Simulation summary

## Mg₄CdSTe₄ [No. 44]
GGA-PBEsol results
cell volume V: 623.5 Å³
number of formula units Z: 2
volume per atom: 31.17 Å³

## vacancy-ordered double perovskite Rb2SnBr6 [Fm-3m]
GGA-PBEsol results
cell volume V (Z = 4): 1205 Å³

## ZnSr₃ [No. 123]
WC results
cell volume V (Z = 1): 149.6 Å³

## Zr₃Gd₄O₁₂ [No. 1]
r²SCAN results
cell volume V: 256.1 Å³
number of formula units Z: 1
volume per atom: 13.48 Å³

## Hg₃ZnSe₂Te₂ [No. 35]
r²SCAN results
cell volume V (16 atoms): 490.9 Å³

## V₂Ta₅ [No. 166]
r²SCAN results
cell volume V (hexagonal axes): 351.3 Å³
number of atoms in the cell: 21
volume per atom: 16.73 Å³

## MoTa₃S₂ [No. 99]
r2SCAN+rVV10 results
cell volume V: 99.96 Å³
number of atoms in the cell: 6
volume per atom: 16.66 Å³

## RuIn2 [P4/mmm]
HSE06 results
cell volume V: 62.70 Å³
number of atoms in the cell: 3
volume per atom: 20.90 Å³

## Cu₆Ir [No. 166]
GGA-PBEsol results
cell volume V (hexagonal axes): 249.5 Å³
number of formula units Z: 3

## wurtzite gallium antimonide
WC results
cell volume V: 114.2 Å³
number of formula units Z: 2

## AlCr₂B₂ MAB phase
PET-OMat-S (machine-learned potential) results
cell volume V: 94.27 Å³
number of formula units Z: 2

## AgYSb₂ [No. 129]
r2SCAN+rVV10 results
cell volume V (8 atoms): 193.7 Å³

## Heusler AlHfNi₂
r²SCAN results
cell volume V: 220.6 Å³
number of formula units Z: 4

## GaFeIrSc [No. 216]
HSE06 results
cell volume V (16 atoms): 243.5 Å³

## SiS2 [Fd-3m]
r2SCAN+rVV10 results
cell volume V: 832.8 Å³
number of formula units Z: 16
volume per atom: 17.35 Å³

## awaruite (FeNi₃)
EAM (force field) results
cell volume V: 44.40 Å³
number of atoms in the cell: 4
volume per atom: 11.10 Å³

## VRu₂Si [No. 225]
BEEF-vdW results
cell volume V: 209.8 Å³
number of formula units Z: 4

## IrAgRu₁₀Mo₂W₂ [No. 44]
GGA-PBEsol results
cell volume V: 448.0 Å³
number of atoms in the cell: 32

## CrBaSe₃ [No. 194]
r²SCAN results
cell volume V: 252.6 Å³
number of formula units Z: 2

## AlLi₃SiO₅ [No. 33]
r²SCAN results
cell volume V (40 atoms): 394.4 Å³

## ScMn₃Bi₄O₁₂ [No. 5]
HSE06 results
cell volume V: 512.4 Å³
number of atoms in the cell: 40

## Pd3Ni3Ge2Si [P-62m]
r²SCAN results
cell volume V (Z = 1): 117.4 Å³

## Janus SnSSe
PBE+D3(BJ) results
cell volume V: 71.77 Å³
number of atoms in the cell: 3
volume per atom: 23.92 Å³

## Pt₃Mo₂Mg [No. 123]
SevenNet-l3i5 (machine-learned potential) results
cell volume V: 95.24 Å³
number of atoms in the cell: 6